Simulation summary

We ran r2SCAN on Hf3ZrN4 (space group P63/mmc) and found that its √⟨v_F²⟩ is 5.89 10⁵ m/s, its a-axis plasma frequency is 3.80 eV, its plasma frequency along the b axis is 3.80 eV and its c-axis plasma frequency is 4.24 eV.
When NaY2SeS2 (space group P63/mmc) is calculated with r2SCAN, the √⟨v_F²⟩ is 4.33 10⁵ m/s, the a-axis plasma frequency is 3.36 eV, the plasma frequency along the b axis is 3.36 eV and the c-axis plasma frequency is 1.00 eV.
When Rh2SnAs (space group P-6m2) is calculated with r2SCAN, the √⟨v_F²⟩ is 7.58 10⁵ m/s, the a-axis plasma frequency is 7.04 eV, the plasma frequency along the b axis is 7.04 eV and the c-axis plasma frequency is 4.29 eV.
When Cu6Be2Si3 (space group Ibam) is calculated with r2SCAN, the √⟨v_F²⟩ is 5.91 10⁵ m/s, the a-axis plasma frequency is 4.30 eV, the plasma frequency along the b axis is 3.78 eV and the c-axis plasma frequency is 4.98 eV.